DFT results

Task: estimate the GGA-PBEsol result for Ca2Ni4AgSb3 in P-4m2 (on the lattice of Ca2Pd4AgSb3).
Answer: calculated band gap 0.00 eV

Q: What does r2SCAN+rVV10 give for CdHg3Zn4Se8 in P3m1?
A: The calculated band gap is 0.20 eV.